First-principles data

With r²SCAN+rVV10, against HSE06's band edges, we obtain for Ge on As's site in LiAl7As6Se2 (Pmc21) a dopant acceptor level above the VBM of 0.40 eV and a depth of the defect's deepest level from the nearer band edge of 0.40 eV.